Simulation summary

[PET-OMAD-S (machine-learned potential)] L21 ScPd₂In: cell volume (16 atoms) = 272.4 Å³, volume per atom = 17.03 Å³